Calculations on La<sub>4</sub>WSe<sub>2</sub>S (space group #69) with DFT-r2SCAN yield a unit cell volume (Z = 8) of 1797 Å³.

With PBE+D3, we obtain for AuIn (space group #221) a unit cell volume of 41.49 Å³, a number of formula units Z of 1 and a volume per atom of 20.74 Å³.

With DFT-HSE06, we obtain for NaRhCl6 (space group R-3) a unit cell volume (hexagonal axes) of 573.3 Å³, a number of formula units Z of 3 and a volume per atom of 23.89 Å³.

With AM05+U, we obtain for MgErIr4 (space group F-43m) a unit cell volume of 401.4 Å³, a number of formula units Z of 4 and a volume per atom of 16.73 Å³.

With rev-vdW-DF2, we obtain for 1T-tin diselenide a unit cell volume of 80.68 Å³ and a number of atoms in the cell of 3.

Calculations on Pb<sub>5</sub>CdS<sub>6</sub> (space group #164) with PET-MAD-S 1.6 (machine-learned potential) yield a unit cell volume (Z = 1) of 306.7 Å³.

With r²SCAN+rVV10, we obtain for YAuO<sub>2</sub>(SeO<sub>4</sub>) (space group #12) a unit cell volume of 532.4 Å³ and a number of formula units Z of 4.

Calculations on ordered CoNiAs<sub>1.5</sub>P<sub>0.5</sub> (space group #25) with PET-OMat-S (machine-learned potential) yield a unit cell volume (8 atoms) of 108.8 Å³ and a volume per atom of 13.60 Å³.

Calculations on NiTe (space group Cmcm) with DFT-HSE06 yield a unit cell volume (Z = 4) of 153.0 Å³.

With DFT-r2SCAN, we obtain for Cr<sub>5</sub>O<sub>8</sub> (space group #2) a unit cell volume (13 atoms) of 125.8 Å³.

Calculations on AgCuBr<sub>2</sub> (space group #160) with GFN1-xTB (tight binding) yield a unit cell volume (hexagonal axes) of 332.6 Å³ and a number of formula units Z of 3.

With vdW-DF, we obtain for PbZnSeTe (space group R3m) a unit cell volume (hexagonal axes) of 388.8 Å³, a number of formula units Z of 3 and a volume per atom of 32.40 Å³.

With DFT-PBEsol, we obtain for Ge<sub>2</sub>HfN<sub>4</sub> (space group #6) a unit cell volume of 190.4 Å³, a number of atoms in the cell of 14 and a volume per atom of 13.60 Å³.

Calculations on WFe (space group #221) with DFT-r2SCAN yield a unit cell volume of 27.28 Å³ and a number of formula units Z of 1.

With DFT-r2SCAN, we obtain for Cs<sub>3</sub>K<sub>2</sub>AgSb<sub>2</sub> (space group #166) a unit cell volume (hexagonal axes) of 1004 Å³ and a number of formula units Z of 3.

Calculations on Hf<sub>3</sub>RuRh<sub>2</sub> (space group #164) with DFT-r2SCAN yield a unit cell volume of 102.5 Å³ and a number of atoms in the cell of 6.

With MACE-MPA-0 (machine-learned potential), we obtain for La<sub>2</sub>Rh<sub>3</sub>Ni (space group #166) a unit cell volume (hexagonal axes) of 333.4 Å³ and a number of atoms in the cell of 18.

With DFT-r2SCAN, we obtain for Ca<sub>2</sub>LaFeO<sub>6</sub> (space group #225) (remark: not the ground state) a unit cell volume of 548.8 Å³ and a number of atoms in the cell of 40.

With MACE-MPA-0 (machine-learned potential), we obtain for Co2CuPtNi2Si6 (space group Pm) a unit cell volume (12 atoms) of 162.4 Å³.

Calculations on WMo<sub>3</sub>Te<sub>8</sub> (space group #6) with PBE+D3(BJ) yield a unit cell volume of 290.0 Å³ and a number of formula units Z of 1.

With r²SCAN0, we obtain for LaSmTh<sub>2</sub>O<sub>6</sub> (space group #166) a unit cell volume (hexagonal axes) of 976.2 Å³ and a number of formula units Z of 6.

With DFT-r2SCAN, we obtain for α-uranium trioxide (space group #164) a unit cell volume (Z = 1) of 51.16 Å³.

With DFT-r2SCAN, we obtain for AgTiNbO5 (space group Pnma) a unit cell volume (32 atoms) of 429.4 Å³.

With PET-OMat-S (machine-learned potential), we obtain for ThPt2Si2 (space group I4/mmm) a unit cell volume of 180.6 Å³, a number of formula units Z of 2 and a volume per atom of 18.06 Å³.

With DFT-PBE, we obtain for CsPb (space group C2/c) a unit cell volume of 1712 Å³ and a number of formula units Z of 16.

Calculations on CaCuGe<sub>2</sub>O<sub>6</sub> (space group #15) with r²SCAN+U yield a unit cell volume of 526.8 Å³ and a number of formula units Z of 4.

Calculations on GeSi<sub>2</sub>N<sub>4</sub> (space group #11) with MACE-MPA-0 (machine-learned potential) yield a unit cell volume (14 atoms) of 157.5 Å³.

Calculations on Co<sub>2</sub>WSi<sub>2</sub> (space group #69) with MACE-MPA-0 (machine-learned potential) yield a unit cell volume (Z = 4) of 232.8 Å³ and a volume per atom of 11.64 Å³.

With Tersoff (force field), we obtain for silica (space group #5) a unit cell volume (Z = 8) of 449.7 Å³.

Calculations on In2GaAlSe6 (space group R3) with PBE+D4+SOC yield a unit cell volume (hexagonal axes) of 695.2 Å³ and a number of formula units Z of 3.

With rVV10, we obtain for MoSe2 (space group P-6m2) a unit cell volume of 69.20 Å³, a number of formula units Z of 1 and a volume per atom of 23.07 Å³.

Calculations on Ta2IrNiSi4 (space group Pm) with DFT-r2SCAN yield a unit cell volume (8 atoms) of 115.1 Å³ and a volume per atom of 14.39 Å³.